DFT results

crystal	space group	theory	result
Cs2TcI6	Fm-3m	HSE	calculated smallest direct band-gap energy Eg,dir 1.80 eV
CsHg2InCl4	No. 1	HSE	calculated smallest direct band-gap energy Eg,dir 3.03 eV; calculated energy gap including spin-orbit interaction 2.77 eV; calculated direct gap Eg,dir with spin-orbit coupling included 3.01 eV
LaAl3AmO7	P21	r²SCAN	calculated smallest direct band-gap energy Eg,dir 0.22 eV; calculated energy gap including spin-orbit interaction 0.00 eV
PdIr2F9	No. 150	HSE	calculated smallest direct band-gap energy Eg,dir 0.54 eV